DFT results

LaZn12 in I4/mmm / r2SCAN / elastic stiffness C11 193 GPa / elastic stiffness C12 28.4 GPa / elastic stiffness C13 53.5 GPa / elastic stiffness C33 145 GPa / elastic stiffness C44 58.5 GPa / elastic stiffness C66 53.3 GPa
KLiCu2Br4 in I222, no. 23 / PET-MAD-S 1.6 (machine-learned potential) / G_VRH 5.68 GPa / polycrystalline Young's modulus (Hill) 14.80 GPa / isotropic Poisson ratio (VRH) 0.303 / vL (polycrystal) 2.336 km/s / S-wave velocity of the polycrystalline material 1.242 km/s / Debye temperature from elastic constants 136.4 K
Cs2BeI5 in Cm, no. 8 / r2SCAN+rVV10 / density of states at the Fermi level with spin-orbit coupling 0.08 per eV per atom
Zr2NiCu3Al2 in P3m1, no. 156 / r2SCAN / ε1 at 633 nm 10 / ε″(633 nm) 18
hexagonal La(0001) contact on ZnGeAs2(101) / r2SCAN+rVV10 with HSE06 band edges (remark: this method failed a lab check: a barrier's change between two metals on one substrate) / electron barrier height 0.628 eV / hole barrier height 0.393 eV
CaPtGeO6 in P-31c, no. 163 / r2SCAN+SOC / magnetocrystalline anisotropy energy per unit volume -3.27 MJ/m³ / magnetic anisotropy energy (MAE) -2.3 meV per magnetic atom
Bi14O16(SeO4)5 in C2, no. 5, Cl-on-O substitution, site 4c at 0.23 0.22 0.31, in equilibrium with the phases into which the crystal would decompose / r2SCAN with HSE06 band edges (remark: further charges may be stable) / defect formation energy at the valence band maximum (q = +1) -0.09 eV / defect formation energy at the valence band maximum (q = -1) 3.43 eV
AgCuIn2Te4 in I-4 / r2SCAN+rVV10 / Cu–Te nearest-neighbor distance 2.57 Å / Ag–Te nearest-neighbor distance 2.76 Å / In–Te nearest-neighbor distance 2.81 Å
Te2Se in Pnnm, no. 58 / HSE06 / calculated energy gap 0.6 eV
Zr4ZnGa3 in Pmm2, no. 25 / r2SCAN / N(EF) 0.64 per eV per atom
Ba3GaSb3 in Pnma / r2SCAN+rVV10 / ⟨q_Bader⟩(Ba) 1.32 e / ⟨q_Bader⟩(Ga) 0.15 e / ⟨q_Bader⟩(Sb) -1.37 e
Ag2S (111) surface in P212121, no. 19 / r2SCAN (remark: perhaps lowered by a distortion) / specific surface energy 0.4 J/m^2
Rb2ZnF6 in Fm-3m, no. 225 / r2SCAN / elastic stiffness C11 32.6 GPa / elastic stiffness C12 15.0 GPa / elastic stiffness C44 10.1 GPa
NaCaP in P-62m, no. 189 / r2SCAN / mass density 2.30 g/cm³ / cohesive energy (E_coh) 3.15 eV atom⁻¹
Rb2AgCrS4 in Fddd, no. 70 / r2SCAN+rVV10 / average spin moment ms per Cr site including the moments it induces 1 μB
Ti5Se4(110) contact on Al2TiO5(011) / r2SCAN+rVV10 with HSE06 band edges (remark: this method failed a lab check: a barrier's change between two metals on one substrate) / electron barrier height 0.440 eV / hole barrier height 4.28 eV
Ca3V2O8(100)/Ta2O5(100) interface / r2SCAN+rVV10 / work of separation 1.10 J/m^2 / shortest interatomic distance across the interface 1.98 Å / potential step due to the interface dipole -0.84 eV
CSb3 in P-3m1 / r2SCAN+rVV10 / mass density 5.90 g/cm³ / decomposition energy (negative if stable) 26 meV/atom / cohesive energy (E_coh) 4.00 eV atom⁻¹ / N(EF) 0.08 per eV per atom
Fr2NaFeF6 in Fm-3m / HSE06 / maximum absolute site-projected moment within Fe spheres 4.14 μB
gittinsite (CaZrSi2O7), conduction electrons / HSE06+SOC / Seebeck coefficient S at T = 900 K and doping concentration 1e+18 cm⁻³ -802 μV K⁻¹ / Seebeck coefficient S at T = 900 K and doping concentration 1e+19 cm⁻³ -604 μV K⁻¹ / Seebeck coefficient S at T = 900 K and doping concentration 1e+20 cm⁻³ -406 μV K⁻¹ / Seebeck coefficient S at T = 900 K and doping concentration 1e+21 cm⁻³ -212 μV K⁻¹
Li3TbBi2 in P-3m1, no. 164 / r2SCAN / shear modulus G 32.2 GPa / elastic modulus 76.9 GPa / Poisson's coefficient ν 0.19 / mass density 7.28 g/cm³ / bulk modulus (K) 41.9 GPa / A^U 0.89
MgRuGa in Pmmm, no. 47 / SevenNet-l3i5 (machine-learned potential) (remark: without LO-TO splitting) / highest phonon wavenumber at q = 0 (without LO–TO splitting) 236 cm-1
YSeI in Pmmn, -3% biaxial strain in the (001) plane / LDA (remark: without LO-TO splitting) / highest phonon wavenumber at q = 0 (without LO–TO splitting) 245 cm-1
B2AsSb in R3m, no. 160, -1.5% uniaxial strain along [1-100] / HSE12s / calculated smallest direct gap 2.131 eV
Ti3C2O in C2/m, no. 12 / r2SCAN / ε2 at 3 eV excluding the intraband (Drude) term 10 / ε2 at 5 eV excluding the intraband (Drude) term 9.8
P21/m ZrSe3(001) on P63mc AlN(11-20) / r2SCAN+rVV10 / work of separation 0.407 J/m^2 / shortest interatomic distance across the interface 2.86 Å / potential step due to the interface dipole -0.615 eV
CuIn2AsS2 in I-4m2 / r2SCAN / wavenumber of the lowest-lying optical phonon at the Brillouin zone centre (negative if imaginary) 48.56 cm-1 / basal-plane (⊥ c) lattice thermal conductivity at T = 300 K 6.727 W/(m K)
AgInGeTe4 in I-4, no. 82, In vacancy / r2SCAN+rVV10 with HSE06 band edges (remark: further charges may be stable) / unpaired-spin count for q = -1 0.00 / unpaired-spin count for q = -2 1 / unpaired-spin count for q = -3 0.00
GeV4Se8 (001) surface in I-4m2, no. 119, top layer 4 Se, then 2 V / r2SCAN / work function 5.2 eV
Ta3W in Immm, no. 71 / r2SCAN / zz component of the W electric-field-gradient tensor in its principal axis system -4.27 ×10²¹ V/m² / W-site field-gradient asymmetry parameter 0.11
L12 LaPd3 in Pm-3m / r2SCAN / vibrational Helmholtz energy A_vib at 50 K 19 meV/atom / vibrational Helmholtz energy A_vib at 100 K 13 meV/atom / vibrational Helmholtz energy A_vib at 200 K -14 meV/atom / vibrational Helmholtz energy A_vib at 298 K -53 meV/atom / vibrational Helmholtz energy A_vib at 600 K -217 meV/atom / vibrational Helmholtz energy A_vib at 1000 K -494 meV/atom
La3Co4Ni11 in Cmmm, no. 65 / r2SCAN / shear modulus G 52 GPa / elastic modulus 139 GPa